DFT results

TiMnPt2 in I4/mmm by HSE06 -> unit-cell volume 121.2 Å³, number of atoms in the cell 8
beta-MgPd3 by PBE -> conventional cell volume (Z = 1) 62.49 Å³
TiRu5Si4 in P4/mmm by r²SCAN+D3(BJ)-ATM -> volume of the unit cell 126.6 Å³, number of atoms in the cell 10, volume per atom 12.66 Å³
Al2PAs in P-4m2 by PBEsol -> unit cell volume 86.62 Å³, number of formula units Z 1, volume per atom 21.65 Å³
Magnéli phase tetratitanium heptaoxide by vdW-DF2 -> unit cell volume (Z = 2) 247.1 Å³
Y2Ni4AlSi3 in P-4m2 by PBEsol -> conventional cell volume 147.5 Å³, number of atoms in the cell 10, volume per atom 14.75 Å³
PbSe (lead(II) selenide) in C2/m by LDA -> volume of the conventional unit cell (8 atoms) 231.3 Å³
K3Ba2PaO6 in C2/m by r2SCAN -> cell volume V 469.0 Å³, number of formula units Z 2